Computed values

crystal & symmetry & theory & result \\
\hline
Hf6In5Sb & Cmmm & DFT (r2SCAN) & imaginary dielectric function ε2 (interband only) at 3 eV 15; imaginary dielectric function ε2 (interband only) at 5 eV 11 \\
CaScZrPt2 intermetallic & I-4m2 & DFT (r2SCAN) & imaginary dielectric function ε2 (interband only) at 0.5 eV 60; imaginary dielectric function ε2 (interband only) at 0.75 eV 36; imaginary dielectric function ε2 (interband only) at 1 eV 19; imaginary dielectric function ε2 (interband only) at 1.25 eV 13; imaginary dielectric function ε2 (interband only) at 1.5 eV 15; imaginary dielectric function ε2 (interband only) at 2 eV 13 \\
LaSc2Ag intermetallic & P4/mmm & DFT (r2SCAN) & imaginary dielectric function ε2 (interband only) at 3 eV 7.9; imaginary dielectric function ε2 (interband only) at 5 eV 4.8 \\
TaVSi (tantalum vanadium silicide) & P4/nmm & DFT (r2SCAN) & imaginary dielectric function ε2 (interband only) at 0.5 eV 72; imaginary dielectric function ε2 (interband only) at 0.75 eV 48; imaginary dielectric function ε2 (interband only) at 1 eV 28; imaginary dielectric function ε2 (interband only) at 1.25 eV 23; imaginary dielectric function ε2 (interband only) at 1.5 eV 22; imaginary dielectric function ε2 (interband only) at 2 eV 24 \\